Simulation summary

Formula; Symmetry; Method; Transverse wave speed c_T in a polycrystalline solid [km/s]; Debye temperature derived from elastic moduli [K]
Ni4 Ti1; R-3m, No. 166; r2SCAN; 2.745; 406.7
Ag2 Cs2 S4 Ti1; C222, No. 21; HSE06; 1.648; 178.2
Na2CdSiS3Te; Cm; PBEsol; 1.841; 211.2
H2 In2 O2 S1 Se1; Pm, No. 6; MACE-MPA-0 (machine-learned potential); 1.545; 201.7
Ca1 Lu1 Si2; Amm2, No. 38; HSE06; 3.313; 390.6
Ba1 Ga3 Sr2; P-1, No. 2; PET-OMAD-S (machine-learned potential); 2.437; 243.7
Co4 Cu1 Fe1 Pd3 Pt3; Pm, No. 6; EAM (force field); 2.128; 304.1